DFT results

PET-OMat-S (machine-learned potential) run on In2AlSb3 (space group C222, #21) finished: unit cell volume (24 atoms) = 822.5 Å³
r2SCAN+rVV10 run on CaZnAs2 (space group Imm2, #44) finished: unit cell volume (Z = 4) = 331.8 Å³, volume per atom = 20.74 Å³